| Crystal | Space group | System | Method | Remark | Formation enthalpy [eV/atom] |
|---|---|---|---|---|---|
| MgZrRuRh | F$\bar{4}$3m | - | DFT-r2SCAN | - | -0.60 |
| CuCd$_2$ScTe$_4$ | I$\bar{4}$2m | - | DFT-r2SCAN | - | -0.66 |
| ordered In$_{0.75}$Ga$_{0.25}$Sb | P$\bar{4}$m2 | - | DFT-HSE06 | - | -0.22 |
| Na$_5$AgP$_2$ | P6$_3$/mmc | - | DFT-r2SCAN | - | -0.43 |
| PbSi$_5$ | Imm2 | - | PET-OMAD-S (machine-learned potential) | - | 0.18 |
| Sr$_2$ScNbO$_6$ | Fm$\bar{3}$m | - | BEEF-vdW | - | -3.21 |
| Lu$_2$Mn$_3$Fe | R$\bar{3}$m | - | DFT-r2SCAN | doubtful | 0.04 |
| Ge3MoO6 | C2221 | - | r2SCAN+U | - | -1.60 |
| CoFeO(BO$_3$) warwickite | - | - | r2SCAN+U | - | -1.94 |
| Zn4In2O6(O2) | P2/m | - | DFT-r2SCAN | - | -1.44 |
| Sr$_2$AuCuAs$_2$ | P$\bar{6}$m2 | - | BLYP | - | -0.91 |
| Hf$_4$Bi$_3$Te | Pmmn | - | r2SCAN+rVV10 | - | -0.42 |
| WPtTe4 | P2/m | - | r2SCAN+rVV10 | doubtful: it includes the strain energy of another functional's geometry | -0.05 |
| Sr$_2$YCu$_3$O$_6$ | P4/mmm | - | r2SCAN+U | - | -2.19 |
| ZrTiVN3 | P-3m1 | P-3m1 order with 33% unlike pairs | SevenNet-0 (machine-learned potential) | - | -1.42 |
| C$_{10}$H$_6$Br$_4$Cl$_2$HgN$_2$ | P$\bar{4}$b2 | - | r2SCAN+rVV10 | - | -0.05 |